Calculated properties

Q: What does r²SCAN give for Sc₄CoAl₃ (space group P4/mmm)?
A: The energy above hull is 0.0 meV/atom, the cohesive energy is 4.41 eV/atom, the states at Fermi level is 0.36 per eV per atom, the unenhanced Sommerfeld coefficient is 6.88 mJ/(mol K²) and the density is 3.61 g/cm³.

In experiments on PuIr2 (Fd-3m), the formation enthalpy is -195 kJ/mol (298 K, Knudsen effusion mass spectrometry).
Q: What does r²SCAN give for PuIr₂ (space group Fd3̄m)?
A: The energy above hull is 0.0 meV/atom, the cohesive energy is 6.53 eV/atom, the states at Fermi level is 1.21 per eV per atom, the unenhanced Sommerfeld coefficient is 8.55 mJ/(mol K²), the density is 19.31 g/cm³ and the formation energy with spin-orbit coupling is -0.731 eV/atom.

Q: What does GGA-PBEsol give for Sc₂PSe (space group P4/mmm)?
A: The lowest optical phonon at the zone centre (negative if imaginary) is 113.2 cm⁻¹, the mean linear thermal expansion coefficient at 300 K is 11.21 10⁻⁶/K, the thermal expansion coefficient across the c axis at 300 K is 11.28 10⁻⁶/K, the thermal expansion coefficient along the c axis at 300 K is 11.09 10⁻⁶/K, the mean Grüneisen parameter at 300 K is 1.655 and the heat capacity at constant pressure at 300 K is 93.60 J/(mol K).

Q: What does r²SCAN give for Y₂Rh₄Ga₃Ge (space group P4̄m2)?
A: The energy above hull is 45 meV/atom, the cohesive energy is 5.11 eV/atom, the states at Fermi level is 0.51 per eV per atom, the unenhanced Sommerfeld coefficient is 12.1 mJ/(mol K²) and the density is 8.16 g/cm³.